DFT results

r²SCAN+U+rVV10 predicts that Na2HgMnI6 in R3 has an energy above hull of 46 meV/atom, a density of 4.94 g/cm³ and a formation energy with spin-orbit coupling of -0.884 eV/atom. r²SCAN predicts that Pm₂PrRb₃O₆ in C2/m (remark: 4f levels left out) has an energy above hull of 1 meV/atom and a density of 5.77 g/cm³. r²SCAN+U predicts that LiMn2O2(SO4)2 in P1 has an energy above hull of 76 meV/atom and a density of 3.29 g/cm³. r²SCAN+rVV10 predicts that Ag₃Ho₂CsTe₅ in Cmcm (remark: 4f levels left out) has an energy above hull of 0.0 meV/atom, a density of 7.02 g/cm³ and a formation energy with spin-orbit coupling of -1.023 eV/atom. r²SCAN predicts that ZrPbGeO₅ in C2/c has an energy above hull of 21 meV/atom, a cohesive energy of 5.74 eV/atom, a density of 6.50 g/cm³ and a formation energy with spin-orbit coupling of -2.369 eV/atom. r²SCAN gives perovskite-type Ta₂CuO₆ in Pmmm an energy above hull of 6 meV/atom, a cohesive energy of 6.66 eV/atom, a density of 8.15 g/cm³ and a formation energy with spin-orbit coupling of -2.565 eV/atom. r²SCAN+rVV10 gives KSn(C2O4)F in P21/c an energy above hull of 126 meV/atom, a cohesive energy of 5.24 eV/atom, a density of 3.41 g/cm³ and a formation energy with spin-orbit coupling of -1.675 eV/atom. r²SCAN gives Hf₂LiN₃ in Cmcm an energy above hull of 116 meV/atom, a cohesive energy of 6.44 eV/atom, a density of 8.36 g/cm³ and a formation energy with spin-orbit coupling of -1.662 eV/atom. r²SCAN+U predicts that Li₅CuP₃O₁₁ in P-1 has an energy above hull of 35 meV/atom and a density of 2.76 g/cm³. r²SCAN predicts that NbYBa₂O₆ in I4/m has an energy above hull of 0.0 meV/atom, a cohesive energy of 6.56 eV/atom and a density of 6.08 g/cm³. Experimentally, NbYBa2O6 (Fm-3m) has a density of 6.11 g/cm³. r²SCAN+rVV10 predicts that MoCuTeO₆ in P-42₁m has an energy above hull of 64 meV/atom, a cohesive energy of 4.74 eV/atom, a density of 5.51 g/cm³ and a formation energy with spin-orbit coupling of -1.429 eV/atom. r²SCAN+rVV10 predicts that Ca(SH)I in P63mc has an energy above hull of 15 meV/atom, a cohesive energy of 3.64 eV/atom, a density of 3.08 g/cm³ and a formation energy with spin-orbit coupling of -1.358 eV/atom. r²SCAN gives VLi₂HO₂ in P-3m1 an energy above hull of 27 meV/atom, a cohesive energy of 4.49 eV/atom and a density of 3.14 g/cm³. r²SCAN+rVV10 predicts that K2PbTh2Te6 in C2/m has an energy above hull of 11 meV/atom, a cohesive energy of 4.24 eV/atom, a density of 5.68 g/cm³ and a formation energy with spin-orbit coupling of -1.248 eV/atom. r²SCAN+rVV10 predicts that Tm₂LaTl₃Te₆ in C2/m (remark: 4f levels left out) has an energy above hull of 5 meV/atom, a density of 7.42 g/cm³ and a formation energy with spin-orbit coupling of -1.203 eV/atom. r²SCAN gives SrGa₂P₄O₁₄ in P-1 an energy above hull of 0.0 meV/atom, a cohesive energy of 5.40 eV/atom and a density of 3.85 g/cm³. r²SCAN+rVV10 gives CsUOBr4 in C2/m an energy above hull of 0.0 meV/atom, a cohesive energy of 4.32 eV/atom, a density of 5.26 g/cm³ and a formation energy with spin-orbit coupling of -2.119 eV/atom. r²SCAN gives SrAs₂F₁₂ in I-42d an energy above hull of 0.0 meV/atom, a cohesive energy of 3.93 eV/atom and a density of 2.98 g/cm³. r²SCAN predicts that Mg₂BaN₂ in P-3m1 has an energy above hull of 79 meV/atom, a cohesive energy of 3.75 eV/atom and a density of 4.52 g/cm³. r²SCAN predicts that HfK₄O₄ in P-1 has an energy above hull of 0.0 meV/atom, a cohesive energy of 4.62 eV/atom, a density of 3.63 g/cm³ and a formation energy with spin-orbit coupling of -2.276 eV/atom. r²SCAN predicts that Cu₅Gd₃Tl₂S₈ in Cm has an energy above hull of 4 meV/atom, a cohesive energy of 4.49 eV/atom, a density of 6.46 g/cm³ and a formation energy with spin-orbit coupling of -1.171 eV/atom. r²SCAN gives Ta₂GdK₂RbO₈ in P-3m1 an energy above hull of 47 meV/atom, a cohesive energy of 6.10 eV/atom, a density of 5.29 g/cm³ and a formation energy with spin-orbit coupling of -2.880 eV/atom. r²SCAN+U predicts that MoCa₂K₃O₆ in C2/m has an energy above hull of 32 meV/atom and a density of 3.64 g/cm³. r²SCAN predicts that Rb₃HoB₂O₆ in P-3m1 (remark: 4f levels left out) has an energy above hull of 0.0 meV/atom and a density of 4.68 g/cm³. r²SCAN+U gives Mn₂ZnO₄ in I4₁/a an energy above hull of 19 meV/atom and a density of 5.30 g/cm³. In experiments on Mn2ZnO4 (hetaerolite, tetragonal, I41/amd), the density is 5.18 g/cm³ (specific gravity of mineral). r²SCAN+rVV10 predicts that PtNaRbCl₆ in P312 has an energy above hull of 85 meV/atom, a cohesive energy of 3.16 eV/atom, a density of 3.20 g/cm³ and a formation energy with spin-orbit coupling of -1.389 eV/atom. r²SCAN gives Pb8Y6OF32 in R-3 an energy above hull of 22 meV/atom, a cohesive energy of 5.15 eV/atom, a density of 6.79 g/cm³ and a formation energy with spin-orbit coupling of -3.424 eV/atom. r²SCAN gives NbNaKOF₅ in Pna2₁ an energy above hull of 4 meV/atom, a cohesive energy of 4.97 eV/atom and a density of 3.11 g/cm³. r²SCAN+U gives CoTeO₄ in P2₁/c an energy above hull of 0.0 meV/atom, a density of 6.18 g/cm³ and a formation energy with spin-orbit coupling of -1.247 eV/atom. r²SCAN gives Na₂H₂S in I4/mmm an energy above hull of 39 meV/atom, a cohesive energy of 2.68 eV/atom and a density of 1.82 g/cm³. r²SCAN predicts that Si₂N₃H in Cmc2₁ has an energy above hull of 0.0 meV/atom, a cohesive energy of 5.43 eV/atom and a density of 2.74 g/cm³. r²SCAN predicts that Ag2CuAlF6 in C2/m has an energy above hull of 95 meV/atom, a cohesive energy of 4.11 eV/atom and a density of 5.33 g/cm³.